Computed values

As measured, NiF2 (P42/mnm) has a heat capacity of 64.1 J/(mol K) (298 K). rutile NiF₂ in P4₂/mnm was studied in PBEsol, harmonic, at constant volume, where its constant-volume heat capacity at 298 K (PBEsol, harmonic approximation) equals 63.3 J/(mol K).